cubic La4BiSe3 [Pm-3m]
functional: r²SCAN+rVV10
reflectance contrast between polarisations at 555 nm: 0 points